formula & space group & system & method & remark & result \\
\hline
ZnAlSbTe & R3m & In on Zn's site & r²SCAN+rVV10 with HSE06 band edges & - & trap level E$_{t}$ − E$_{v}$ (-/+) 1.54 eV; trap depth E$_{c}$ − E$_{t}$ (-/+) 0.51 eV \\
L10 PdZn & - & (100) facet, terminated by half a layer of Zn, with Pd beneath & DFT (r2SCAN) & - & mean of the two principal surface stresses (tension positive) 1.9 N/m \\
wurtzite aluminum nitride & P6$_{3}$mc, no. 186 & vacancy–Be complex (Vac$_\text{N}$–Be$_\text{Al}$) & PBE0 & - & trap level E$_{t}$ − E$_{v}$ (+/2+) 1.96 eV; trap level E$_{t}$ − E$_{v}$ (0/+) 2.12 eV; trap level E$_{t}$ − E$_{v}$ (-/0) 5.48 eV \\
spinel ZnSc$_{2}$O$_{4}$ & - & - & DFT (r2SCAN) & - & root-mean-square displacement of Zn along one axis at 0 K 0.042 Å; root-mean-square displacement of Sc along one axis at 0 K 0.041 Å; root-mean-square displacement of O along one axis at 0 K 0.052 Å \\
C$_{0.49}$Si$_{0.4}$N$_{0.11}$ glass (ρ = 2.345 g/cm³) & - & - & r²SCAN+rVV10 & a learned potential made the glass & elastic modulus 180 GPa; average nearest-neighbor bond length 1.824 Å; formation energy relative to the pure elements 0.232 eV per atom; pressure -5.7 GPa \\
Cs3TiOF5 & I4mm & - & DFT (r2SCAN) & - & average partial charge on cesium by Bader partitioning 0.92 e; average partial charge on titanium by Bader partitioning 2.40 e; average partial charge on oxygen by Bader partitioning -1.12 e; average partial charge on fluorine by Bader partitioning -0.81 e \\
Mg$_{6}$AgAu$_{3}$ & P2$_{1}$/m, no. 11 & - & DFT (r2SCAN) & - & calculated band gap in the presence of spin-orbit coupling 0.00 eV \\
DyCu4In intermetallic & F-43m & - & DFT (r2SCAN) & metallic, and in good metals electrons carry most of the heat & B/G ratio 2.00; longitudinal wave velocity 4.52 km s⁻¹; sound velocity v$_{T}$ (shear mode) 2.48 km s⁻¹; average sound velocity 2.76 km s⁻¹; θ$_{D}$ 331 K; minimum phonon thermal conductivity 0.85 W/mK \\